With r2SCAN, we obtain for SrFeRhP2 (I-4m2, tetragonal) a density of 5.65 g/cm³.